Compound & Space group & System & Method & Remark & Result \\
\hline
C$_{6}$H$_{4}$CsNO$_{3}$ & P2$_{1}$/c & S$_\text{O}$, site 4e at 0.3 0.07 0.97 & r²SCAN+rVV10 with HSE06 band edges & - & zero phonon line (electron capture at charge +1) 2.98 eV; relaxation energy (electron capture at charge +1) 0.69 eV; mean phonon energy (electron capture at charge +1) 90 meV; classical barrier to nonradiative capture (electron capture at charge +1) 1.88 eV; emission peak if radiative (electron capture at charge +1) 2.29 eV; emission width at 300 K (electron capture at charge +1) 0.61 eV \\
LaSbO4 & P21/c & O vacancy, site 4e at 0.09 0.12 0.33 & r²SCAN with HSE06 band edges & further charges may be stable & zero phonon line (hole capture at charge +1) 2.50 eV; relaxation energy (hole capture at charge +1) 1.63 eV; mean phonon energy (hole capture at charge +1) 43 meV; lower bound on the Huang Rhys factor (hole capture at charge +1) 38.2; classical barrier to nonradiative capture (hole capture at charge +1) 0.12 eV; emission peak if radiative (hole capture at charge +1) 0.87 eV \\
beryllium diphosphide & C2/c & V$_\text{P}$, site 4e at 0 0.07 0.25 & r²SCAN with HSE06 band edges & further charges may be stable & zero phonon line (electron capture at charge +1) 0.96 eV; relaxation energy (electron capture at charge +1) 0.66 eV; mean phonon energy (electron capture at charge +1) 29 meV; lower bound on the Huang Rhys factor (electron capture at charge +1) 22.4; classical barrier to nonradiative capture (electron capture at charge +1) 0.04 eV \\
SrO3 & Aea2 & F on O's site, site 8b at 0.12 0.14 0.62 & r²SCAN with HSE06 band edges & further charges may be stable; Its formation energy is below zero at every Fermi level, so either the crystal takes up this defect in bulk, or a competing phase that would limit it isn't listed & zero phonon line (electron capture at charge 0) 2.76 eV; relaxation energy (electron capture at charge 0) 1.37 eV; mean phonon energy (electron capture at charge 0) 75 meV; classical barrier to nonradiative capture (electron capture at charge 0) 0.35 eV; emission peak if radiative (electron capture at charge 0) 1.39 eV; emission width at 300 K (electron capture at charge 0) 0.80 eV \\
mazorite (tribarium phosphate) & - & V$_\text{Ba}$, site 6c at 0 0 0.21 & r²SCAN with HSE06 band edges & - & zero phonon line (electron capture at charge -1) 5.38 eV; relaxation energy (electron capture at charge -1) 1.62 eV; mean phonon energy (electron capture at charge -1) 72 meV; classical barrier to nonradiative capture (electron capture at charge -1) 2.19 eV; emission peak if radiative (electron capture at charge -1) 3.76 eV; emission width at 300 K (electron capture at charge -1) 0.86 eV \\
Na2Ca3Si6O16 & P-1 & Ca vacancy, site 2i at 0.47 0.62 0.62 & r²SCAN with HSE06 band edges & - & zero phonon line (electron capture at charge -1) 3.54 eV; relaxation energy (electron capture at charge -1) 1.40 eV; mean phonon energy (electron capture at charge -1) 87 meV; lower bound on the Huang Rhys factor (electron capture at charge -1) 16.2; classical barrier to nonradiative capture (electron capture at charge -1) 0.82 eV; emission peak if radiative (electron capture at charge -1) 2.14 eV \\
spinel magnesium scandium sulfide & - & S$_\text{i}$ & r²SCAN with HSE06 band edges & - & zero phonon line (electron capture at charge +1) 2.13 eV; relaxation energy (electron capture at charge +1) 0.51 eV; mean phonon energy (electron capture at charge +1) 34 meV; lower bound on the Huang Rhys factor (electron capture at charge +1) 15.3; classical barrier to nonradiative capture (electron capture at charge +1) 1.27 eV; emission peak if radiative (electron capture at charge +1) 1.61 eV \\
LiGaW$_{2}$O$_{8}$ & P2/c & H$_\text{i}$ & r²SCAN with HSE06 band edges & further charges may be stable & zero phonon line (hole capture at charge 0) 3.76 eV; relaxation energy (hole capture at charge 0) 0.99 eV; mean phonon energy (hole capture at charge 0) 81 meV; lower bound on the Huang Rhys factor (hole capture at charge 0) 12.3; classical barrier to nonradiative capture (hole capture at charge 0) 1.95 eV; emission peak if radiative (hole capture at charge 0) 2.77 eV \\
CaTa$_{2}$O(P$_{4}$O$_{13}$)(P$_{2}$O$_{7}$) & C2/m & Gd$_\text{Ca}$ & r²SCAN with HSE06 band edges & further charges may be stable & zero phonon line (hole capture at charge 0) 3.83 eV; relaxation energy (hole capture at charge 0) 0.85 eV; mean phonon energy (hole capture at charge 0) 123 meV; lower bound on the Huang Rhys factor (hole capture at charge 0) 6.9; classical barrier to nonradiative capture (hole capture at charge 0) 2.61 eV; emission peak if radiative (hole capture at charge 0) 2.98 eV \\
K$_{2}$Zr(BO$_{3}$)$_{2}$ & R-3m & Al$_\text{Zr}$ & r²SCAN with HSE06 band edges & further charges may be stable & zero phonon line (electron capture at charge 0) 3.83 eV; relaxation energy (electron capture at charge 0) 1.27 eV; mean phonon energy (electron capture at charge 0) 92 meV; lower bound on the Huang Rhys factor (electron capture at charge 0) 13.9; classical barrier to nonradiative capture (electron capture at charge 0) 1.28 eV; emission peak if radiative (electron capture at charge 0) 2.55 eV \\
LiSi$_{2}$N$_{3}$ & Cmc2$_{1}$ & Pr$_\text{Li}$ & r²SCAN with HSE06 band edges & - & zero phonon line (hole capture at charge +1) 3.92 eV; relaxation energy (hole capture at charge +1) 0.75 eV; mean phonon energy (hole capture at charge +1) 82 meV; lower bound on the Huang Rhys factor (hole capture at charge +1) 9.2; classical barrier to nonradiative capture (hole capture at charge +1) 3.34 eV; emission peak if radiative (hole capture at charge +1) 3.17 eV \\
MgScGaO4 & Imma & Ga vacancy & r²SCAN with HSE06 band edges & - & zero phonon line (electron capture at charge -2) 2.15 eV; relaxation energy (electron capture at charge -2) 1.23 eV; mean phonon energy (electron capture at charge -2) 66 meV; lower bound on the Huang Rhys factor (electron capture at charge -2) 18.6; classical barrier to nonradiative capture (electron capture at charge -2) 0.18 eV; emission peak if radiative (electron capture at charge -2) 0.93 eV \\
ilmenite-type ZnGeO3 & R-3 & Li on Zn's site & r²SCAN with HSE06 band edges & - & zero phonon line (electron capture at charge 0) 3.48 eV; relaxation energy (electron capture at charge 0) 1.18 eV; mean phonon energy (electron capture at charge 0) 59 meV; lower bound on the Huang Rhys factor (electron capture at charge 0) 19.9; classical barrier to nonradiative capture (electron capture at charge 0) 1.13 eV; emission peak if radiative (electron capture at charge 0) 2.31 eV \\
LiB$_{13}$C$_{2}$ & Imma & P$_\text{C}$ & r²SCAN with HSE06 band edges & - & zero phonon line (electron capture at charge 0) 1.70 eV; relaxation energy (electron capture at charge 0) 0.53 eV; mean phonon energy (electron capture at charge 0) 75 meV; lower bound on the Huang Rhys factor (electron capture at charge 0) 7.0; classical barrier to nonradiative capture (electron capture at charge 0) 0.66 eV; emission peak if radiative (electron capture at charge 0) 1.18 eV \\
Mg$_{4}$Sb$_{2}$O$_{9}$ & P-3c1 & O$_\text{i}$ & r²SCAN with HSE06 band edges & - & zero phonon line (hole capture at charge -2) 3.38 eV; relaxation energy (hole capture at charge -2) 1.39 eV; mean phonon energy (hole capture at charge -2) 43 meV; lower bound on the Huang Rhys factor (hole capture at charge -2) 32.4; classical barrier to nonradiative capture (hole capture at charge -2) 0.71 eV; emission peak if radiative (hole capture at charge -2) 1.99 eV \\
B & Pnnm & interstitial B & r²SCAN with HSE06 band edges & further charges may be stable & zero phonon line (electron capture at charge +2) 1.73 eV; relaxation energy (electron capture at charge +2) 0.45 eV; emission peak if radiative (electron capture at charge +2) 1.28 eV \\